First-principles data

Ag2Ga2Se3S (C2) by r2SCANh → unit cell volume (16 atoms) 381.6 Å³
Be2 Br1 F3 (Ima2) by DFT-r2SCAN → unit cell volume 414.5 Å³, number of atoms in the cell 24